1. V5CP3 [P63/mcm]: GGA-PBE unit-cell volume (18 atoms) 208.8 Å³
2. O5Sn2TaTl2 [P4mm, tetragonal]: r2SCAN meta-GGA unit-cell volume 1463 Å³, number of formula units Z 8, volume per atom 18.29 Å³
3. Co4GeMo2PtSi4 [I4mm, tetragonal]: GGA-PBEsol unit-cell volume (Z = 2) 289.7 Å³
4. Ba2Bi2CuPt [P-6m2, hexagonal]: r2SCAN meta-GGA unit-cell volume 188.2 Å³, number of formula units Z 1
5. Ca2Sr3Te6Y [C2/m, monoclinic]: r2SCAN+rVV10 unit-cell volume (24 atoms) 805.4 Å³
6. MnCoNiGe [F-43m]: GGA-PBEsol unit-cell volume (Z = 4) 185.3 Å³, volume per atom 11.58 Å³
7. LuNi3P4Rh3 [P-6m2, hexagonal]: GGA-PBE unit-cell volume (Z = 1) 147.7 Å³
8. Al3As4In3P2 [P3m1, trigonal]: rMS-RPBEl unit-cell volume (12 atoms) 302.6 Å³
9. Zr5Sn3Si [P63/mcm]: r2SCAN meta-GGA unit-cell volume (Z = 2) 383.4 Å³, volume per atom 21.30 Å³
10. NbPdTi2 [P4/mmm, tetragonal]: PET-OMat-S (machine-learned potential) unit-cell volume 66.45 Å³, number of formula units Z 1
11. AgInSeTe [Cc, monoclinic]: r2SCAN meta-GGA unit-cell volume (16 atoms) 495.0 Å³
12. Br4Cs3Ga [Pmn21, orthorhombic]: r2SCAN+rVV10 unit-cell volume 693.0 Å³, number of formula units Z 2
13. fcc Fe [Fm-3m]: MEAM (force field) unit-cell volume 47.13 Å³, number of atoms in the cell 4
14. Al2Mo5Rh [P-4m2, tetragonal]: r2SCAN+SOC unit-cell volume 120.0 Å³, number of atoms in the cell 8, volume per atom 15.00 Å³
15. Bi2O7Ta8 [I4/mmm, tetragonal]: r2SCAN meta-GGA unit-cell volume (34 atoms) 550.5 Å³
16. LiNb2Zn [P4/nmm, tetragonal]: GGA-PBEsol unit-cell volume (Z = 2) 132.6 Å³
17. CaCs2S2Se2Zn2 [C2/m, monoclinic]: PET-OMAD-S+D3(BJ) (machine-learned potential) unit-cell volume (Z = 2) 457.3 Å³, volume per atom 25.40 Å³
18. AuLi4 [I4/m, tetragonal]: r2SCAN meta-GGA unit-cell volume 159.9 Å³, number of formula units Z 2, volume per atom 15.99 Å³
19. Ru [Fm-3m, cubic]: GGA-PBE unit-cell volume 55.44 Å³, number of atoms in the cell 4, volume per atom 13.86 Å³
20. Br6MgPd [R-3, rhombohedral]: r2SCAN+rVV10 unit-cell volume (hexagonal axes) 617.8 Å³, number of formula units Z 3
21. AgCu2Ir [Fm-3m, cubic]: r2SCAN meta-GGA unit-cell volume 216.3 Å³, number of formula units Z 4
22. MoTaTe4 [P-6m2, hexagonal]: rev-vdW-DF2 unit-cell volume (6 atoms) 156.5 Å³
23. GeMo2N [P63/mmc, hexagonal]: GGA-PBEsol (remark: doubtful: it relaxed to a cell whose proportions differ from the given one's by over 8%) unit-cell volume 101.8 Å³, number of formula units Z 2, volume per atom 12.72 Å³
24. KSiSrTe3 [Cmcm, orthorhombic]: r2SCAN meta-GGA unit-cell volume 1884 Å³, number of atoms in the cell 48, volume per atom 39.26 Å³